DFT results

When KTlAgF6 (C2, #5) is calculated with r2SCAN, the ΔHf is -1.99 eV/atom.
We ran HSE06 + spin-orbit coupling on CB electrons in BaCO3 (barium carbonate) (R3m, #160) and found that its (PF/τ)_max (300 K) is 6.8 ×10¹⁰ W/(m K² s), its (PF/τ)_max (600 K) is 15 ×10¹⁰ W/(m K² s) and its (PF/τ)_max (900 K) is 25 ×10¹⁰ W/(m K² s).
We ran r2SCAN on the (110) surface of Fe3Co (P4/mmm) (ending in half a plane of FeCo over 2 Fe) and found that its γ_surf is 2.83 J m⁻².
We ran r2SCAN on SmAuPb (P6_3/mmc, #194) and found that its bare plasma frequency ωpl is 2.80 eV, its Fermi-surface rms average of vF is 4.15 ×10⁵ m/s, its product of resistivity and mean free path is 29.9 ×10⁻¹⁶ Ω m², its smallest principal plasma frequency is 2.05 eV, its maximum plasma energy ħω_p is 3.11 eV and its ρ0λ along the best axis is 25.6 ×10⁻¹⁶ Ω m².